[HSE06, as a correction to r2SCAN+rVV10] SrBi2Te4 in R-3m, (0001) surface: surface ionization energy (HSE06) = 5.24 eV, electron affinity χ of the lowest-energy surface calculated with HSE06 = 4.28 eV